Calculated properties

formula, symmetry, case, functional, result
MoInO4, C2/c, at 300 K, r2SCAN+U, lattice thermal conductivity 5.0 W/(m K); isotopically pure lattice thermal conductivity 5.0 W/(m K); lattice thermal conductivity in 100 nm grains 3.8 W/(m K); lattice thermal diffusivity 1.8 mm²/s; isochoric heat capacity 2.74 MJ/(m³ K); heat capacity weighted anharmonic linewidth percent of frequency 2.6
β-NiZn, Pm-3m, -, "r2SCAN+DMFT at 600 K with a fixed double counting, paramagnetic", "paramagnet's gap by DMFT 0.0 eV; mass enhancement by DMFT 1.26; electronic heat capacity coefficient γ by DMFT, per formula unit 3.1 mJ/(mol K²); largest instantaneous local moment along one axis by DMFT 0.87 μB; paramagnet's largest lasting local moment along one axis by DMFT 0.06 μB"
CdAs2, I4122, "V_As defect, in the growth that favours it most", r2SCAN+rVV10 with HSE06 band edges, formation energy with Fermi level in mid gap 1.32 eV
ZnCdMg2O4, Pm, +0.8% uniaxial strain along [100], MACE-MPA-0+D3(BJ) (machine-learned potential), volume 13 Å³ per atom
CdSiF6, Fm-3m, -, LDA, Poisson's ratio (Hill average) 0.371
AlRhSr, P-6m2, -, r2SCAN, formation energy -0.5 eV per atom
Re3Rb2Se6, C2/c, -, HSE06, theoretical band gap 1.8 eV
Sc2La2O, P4/mmm, -, r2SCAN+rVV10, volume 22 Å³ per atom
kyanite (Al2SiO5), P-1, "Ti_Al defect, site 2i at 0.45 0.7 0.7", HSE06, zero phonon line (electron capture at charge +1) 4.31 eV; relaxation energy (electron capture at charge +1) 1.28 eV; mean phonon energy (electron capture at charge +1) 99 meV; lower bound on the Huang Rhys factor (electron capture at charge +1) 12.9; classical barrier to nonradiative capture (electron capture at charge +1) 1.80 eV; emission peak if radiative (electron capture at charge +1) 3.03 eV
In2NiZr3, P-3m1, -, PBEsol, lowest optical phonon at the zone centre (negative if imaginary) -127.9 cm⁻¹
As4Te3S3, Cm, -, "the study of doping limits (r2SCAN+rVV10, against HSE06's band edges)", n-type doping limit below the conduction-band bottom 0.67 eV; p-type doping limit above the valence-band top 0.21 eV
Al2Cs3Sb3, P21/m, "Sn_Sb defect, site 2e at 0.32 0.25 0.46", r2SCAN+rVV10 with HSE06 band edges, transition level above valence band (+1/0) 0.36 eV; transition level below conduction band (+1/0) 0.90 eV; transition level above valence band (0/-1) 0.50 eV; transition level below conduction band (0/-1) 0.76 eV